AlSnTaO₆ (P4₂nm, #102) by r²SCAN+rVV10 -> unit cell volume (18 atoms) 194.0 Å³, volume per atom 10.78 Å³
CaMgSc4In6 (C2/m) by HISS -> unit cell volume 558.8 Å³, number of atoms in the cell 24, volume per atom 23.28 Å³
NbOCl2 (C2/m) by r²SCAN+rVV10 -> unit cell volume (Z = 4) 320.0 Å³
Sc2AlSi (Amm2) by DFT-r2SCAN -> conventional cell volume (8 atoms) 156.8 Å³
Sr₅Pt₂Ga₅ (C2/m, #12) by DFT-r2SCAN -> cell volume V 666.5 Å³, number of formula units Z 2, volume per atom 27.77 Å³
Sr₃CdO₄ (Cmmm, #65) by r²SCAN+rVV10 -> volume of the unit cell 253.6 Å³, number of formula units Z 2, volume per atom 15.85 Å³
LaYI₅ (P2₁/m, #11) by r²SCAN+rVV10 -> unit cell volume (14 atoms) 534.1 Å³, volume per atom 38.15 Å³
ZrCo₃Al₂ (P4/mmm, #123) by SevenNet-0 (machine-learned potential) -> cell volume (6 atoms) 79.69 Å³
CdHg3S4 (Amm2) by TM -> volume of the unit cell 431.9 Å³, number of atoms in the cell 16
hexagonal Sc₃In by HISS -> unit cell volume 187.7 Å³, number of formula units Z 2
Ga₃SeS₂ (C2/m, #12) by PET-OMat-S+D3(BJ) (machine-learned potential) -> volume of the unit cell (Z = 4) 541.3 Å³
CuMn₂F₆ (Cmc2₁, #36) by r²SCAN+U -> cell volume V (36 atoms) 461.2 Å³
CrCu5 (Cmmm) by DFT-PBEsol (remark: not the ground state) -> cell volume (12 atoms) 141.6 Å³
Ca₃Sn (Pm-3m, #221) by DFT-HSE06 -> cell volume V (4 atoms) 126.8 Å³, volume per atom 31.69 Å³
hexagonal InN by TPSS -> cell volume (Z = 2) 64.04 Å³, volume per atom 16.01 Å³
Hf₂Zr₇InC₈Sb (R3m, #160) by DFT-r2SCAN -> unit cell volume (hexagonal axes, 57 atoms) 836.2 Å³
TaS₂H (R3m, #160) by HSE06+D3(BJ) -> cell volume (hexagonal axes, Z = 3) 169.3 Å³
InGaZnO₄ (R3m, #160) by DFT-HSE06 -> volume of the conventional unit cell (hexagonal axes, 21 atoms) 244.8 Å³
VPO5 (C2/m) by PET-OMat-S+D3(BJ) (machine-learned potential) -> unit cell volume (Z = 4) 332.7 Å³, volume per atom 11.88 Å³
ordered Mg₀.₈₇₅Zn₀.₁₂₅O (P2/m, #10) by rigid-ion Morse (force field) -> unit cell volume 151.5 Å³, number of atoms in the cell 16, volume per atom 9.468 Å³
RbMgN₃O₆ (R3, #146) by DFT-PBEsol -> volume of the unit cell (hexagonal axes, 33 atoms) 415.6 Å³, volume per atom 12.59 Å³
CuSc₂TiO₆ (P2₁/c, #14) by r²SCAN+U -> volume of the conventional unit cell (20 atoms) 206.6 Å³
Nb14WIr (Cmmm) by DFT-r2SCAN -> cell volume 561.0 Å³, number of formula units Z 2
CdPbAsCl (P3m1, #156) by vdW-DF-cx -> volume of the conventional unit cell 214.7 Å³, number of formula units Z 2, volume per atom 26.84 Å³
ThCu2Si2 (I4/mmm) by DFT-r2SCAN -> volume of the unit cell (10 atoms) 165.3 Å³
rock-salt ZnO by DFT-PBEsol -> conventional cell volume 78.09 Å³, number of formula units Z 4, volume per atom 9.761 Å³
SrCa₂As₂P (Amm2, #38) by MACE-MPA-0 (machine-learned potential) -> cell volume V (24 atoms) 650.2 Å³, volume per atom 27.09 Å³
NiGe (Pm-3m, #221) by PBE+rVV10L -> volume of the conventional unit cell (2 atoms) 26.01 Å³
Ta₃In (P4/mmm, #123) by DFT-r2SCAN -> conventional cell volume 75.05 Å³, number of atoms in the cell 4, volume per atom 18.76 Å³
MoMnFeAl (P4mm, #99) by DFT-r2SCAN -> volume of the unit cell (4 atoms) 55.12 Å³
Cd₂Hg₂SSeTe₂ (Amm2, #38) by DFT-r2SCAN -> unit cell volume 499.9 Å³, number of formula units Z 2
NbSiC₂ (R3m, #160) by DFT-PBEsol -> conventional cell volume (hexagonal axes) 145.7 Å³, number of atoms in the cell 12, volume per atom 12.14 Å³